Calculated properties

We ran hybrid DFT (HSE06) on Pd3Mg2As (space group R-3m) and found that its density of states within about 0.2 eV of the Fermi level is 0.337 states/eV per atom. When a neutral Te self-interstitial in Y8As3Te4Se (space group R-3m) (32-atom supercell, referenced to the pure elements) is calculated with MACE-MPA-0 (machine-learned potential), the formation energy is 3.1 eV. When CsLiAc2S4 (space group Cmcm) is calculated with r²SCAN+rVV10, the field gradient Vzz (Cs) is -3.60 ×10²¹ V/m², the field gradient's asymmetry (Cs) is 0.17, the quadrupole coupling size (Cs) is 0.299 MHz, the highest NQR line (Cs) is 0.064 MHz, the field gradient Vzz (Li) is -0.055 ×10²¹ V/m² and the field gradient's asymmetry (Li) is 0.63. When Hf2MnK2Te6 (space group C2/m) is calculated with r²SCAN+rVV10, the net magnetic moment is 0.0 μB/atom. When C2/m Al2O3(100) on Fm-3m LiF(100) is calculated with r²SCAN+rVV10, the work of separation is 1.31 J/m², the shortest distance across is 1.98 Å and the interface dipole is 1.38 eV. When Ca2In on 4H-SiC(000-1) is calculated with DFT (r2SCAN), the interface energy is 1.35 J/m². When Ti3Co2Pt (space group P4/mmm) is calculated with DFT (r2SCAN), the mean Bader basin volume (Ti) is 9.9 Å³, the mean Bader basin volume (Co) is 16.9 Å³ and the mean Bader basin volume (Pt) is 21.7 Å³. We ran DFT (r2SCAN) on CuIr3La2P4 (space group P-4m2) (remark: metallic, and in good metals electrons carry most of the heat) and found that its bulk over shear modulus is 2.37, its longitudinal sound speed is 5.01 km/s, its transverse sound speed is 2.60 km/s, its mean sound speed is 2.91 km/s, its Debye temperature is 336 K and its minimum lattice thermal conductivity is 0.86 W/(m K). When PtNiSb2 (space group P-3m1) is calculated with hybrid DFT (HSE06), the lowest optical phonon at the zone centre (negative if imaginary) is 86.42 cm⁻¹. We ran r²SCAN+rVV10 on Tl(0001) on GeO2(0001) (quartz structure) and found that its spacing is 3.12 Å. When ordered Hf0.5Ti0.5C (space group R-3m) is calculated with DFT (r2SCAN), the mean Bader charge (Hf) is 2.03 e, the mean Bader charge (Ti) is 1.81 e and the mean Bader charge (C) is -1.92 e. We ran DFT (LDA) on Al2PBi (space group I-42d) (uniaxially strained by +3% along [001]) and found that its theoretical band gap is 1.0 eV. We ran DFT (r2SCAN) on huanzalaite (magnesium tungsten oxide) and found that its lowest optical phonon at the zone centre (negative if imaginary) is 97.73 cm⁻¹. We ran r²SCAN+U on TlNi(BO3)2 (space group R-3) and found that its electron mass (in the ab plane) is 1.4 m_e and its electron mass (along c) is 2.4 m_e. We ran DFT (r2SCAN) on Yb2TcH6 (space group Fm-3m) and found that its nearest neighbours (Tc–H) is 1.76 Å and its nearest neighbours (Yb–H) is 2.51 Å. We ran r²SCAN+U on FeBiSbO6 (space group P-3) and found that its sizes of spin moments (with spin-orbit coupling, Fe) is 3.92 μB.